| Crystal | Symmetry | Method | Plasma frequency [eV] | Rms Fermi velocity [×10⁵ m/s] | Resistivity times mean free path [×10⁻¹⁶ Ω m²] | Lowest plasma frequency [eV] | Highest plasma frequency [eV] | Resistivity times mean free path along best axis [×10⁻¹⁶ Ω m²] |
|---|---|---|---|---|---|---|---|---|
| La4Bi2Te | I-42d | r2SCAN+rVV10 | 1.68 | 1.89 | 34.7 | 1.63 | 1.78 | 32.3 |
| YNiPt | Imma | r2SCAN meta-GGA | 3.27 | 4.03 | 19.4 | 3.22 | 3.33 | 18.1 |
| Ca<sub>2</sub>CoPt<sub>3</sub>Si<sub>4</sub> | P-4m2 | r2SCAN meta-GGA | 3.46 | 4.44 | 19.1 | 2.19 | 3.95 | 14.9 |
| Zr<sub>3</sub>RhPt<sub>2</sub>Zn<sub>2</sub>Al | Amm2 | r2SCAN meta-GGA | 3.53 | 3.77 | 15.6 | 2.77 | 4.69 | 9.62 |
| VPt<sub>9</sub>Zn<sub>2</sub> | P4/mmm | r2SCAN meta-GGA | 4.02 | 3.37 | 11.1 | 3.06 | 4.42 | 9.34 |
| Pd<sub>9</sub>AuIn<sub>2</sub> | P4/mmm | r2SCAN meta-GGA | 3.86 | 3.43 | 13.7 | 3.67 | 3.95 | 13.6 |
| Zr<sub>2</sub>Ta<sub>4</sub>C<sub>3</sub>As<sub>3</sub> | C2/c | r2SCAN meta-GGA | 3.33 | 5.41 | 25.1 | 3.09 | 3.46 | 23.2 |
| Ba<sub>2</sub>PdPt<sub>2</sub> | Immm | r2SCAN meta-GGA | 1.98 | 3.75 | 54.0 | 1.50 | 2.26 | 39.1 |
| ScCoNi<sub>2</sub>C | P4/mmm | r2SCAN meta-GGA | 2.90 | 3.14 | 20.4 | 2.85 | 2.98 | 17.8 |
| Sr<sub>2</sub>CaPd<sub>3</sub>As<sub>4</sub> | P-4m2 | r2SCAN meta-GGA | 3.08 | 4.68 | 25.3 | 1.64 | 3.59 | 19.1 |
| Zr<sub>11</sub>Ir<sub>4</sub>Zn<sub>9</sub> | Cmmm | r2SCAN meta-GGA | 2.43 | 2.98 | 27.8 | 1.38 | 3.41 | 15.9 |
| Zr<sub>2</sub>CuIn<sub>3</sub> | Cm | r2SCAN meta-GGA | 2.30 | 4.00 | 39.6 | 1.84 | 2.99 | 23.8 |